Computed values

film of Hf on Cd$_{2}$SeTe(001) / r2SCAN / interfacial energy: -0.31 J/m^2
film of TiB$_{2}$ on CdSe(0001) / r2SCAN / interfacial energy: 2.00 J/m^2
MnCu2Al on AlSb(001) / r2SCAN / interfacial energy: 1.43 J/m^2
HfAl3 on c-BN(001) / r2SCAN / interfacial energy: 2.81 J/m^2
film of Ni$_{2}$B on 6H-SiC(0001) / r2SCAN / interfacial energy: 1.72 J/m^2
film of ScAs on AlGaN$_{2}$(0001) / r2SCAN / interfacial energy: 0.87 J/m^2
film of Y$_{3}$Ge$_{5}$ on AlN(000$\bar{1}$) / r2SCAN / interfacial energy: 1.52 J/m^2
film of MoAl$_{5}$ on AlN(0001) / r2SCAN / interfacial energy: 1.82 J/m^2
film of Ni$_{3}$Ge on β-Ga$_{2}$O$_{3}$(100) / r2SCAN / interfacial energy: 2.05 J/m^2
film of MgPd on AlN(0001) / r2SCAN / interfacial energy: 1.96 J/m^2
film of TiSi on 4H-SiC(0001) / r2SCAN / interfacial energy: 1.89 J/m^2
film of Hf$_{2}$Ga$_{3}$ on SiGe(100) / r2SCAN / interfacial energy: 0.82 J/m^2
film of Er$_{3}$Si$_{5}$ on Si(100), with P segregated at the interface / r2SCAN / interfacial energy: 0.72 J/m^2
film of ZrSi$_{2}$ on Si(100), with O segregated at the interface / r2SCAN / interfacial energy: 0.10 J/m^2
film of Pt$_{3}$Sn on AlN(000$\bar{1}$) / r2SCAN / interfacial energy: 1.71 J/m^2
film of NbPt$_{2}$ on 4H-SiC(000$\bar{1}$) / r2SCAN / interfacial energy: 1.42 J/m^2
film of Nb$_{3}$Pb on c-BN(001) / r2SCAN / interfacial energy: 3.12 J/m^2
film of V$_{3}$Ir on ZnS(001) / r2SCAN / interfacial energy: 1.38 J/m^2
film of TiC on O-terminated diamond(100) / r2SCAN / interfacial energy: -4.54 J/m^2
film of RhGe on AlSb(110) / r2SCAN / interfacial energy: 0.466 J/m^2
film of ScAu on GaSb(100) / r2SCAN / interfacial energy: 0.22 J/m^2
TaSi2 on Si(001), with segregated H / r2SCAN / interfacial energy: 1.59 J/m^2
film of Ag on CdSe(0001) / r2SCAN / interfacial energy: 0.562 J/m^2
film of TiIr$_{3}$ on GaN(000$\bar{1}$) / r2SCAN / interfacial energy: 1.68 J/m^2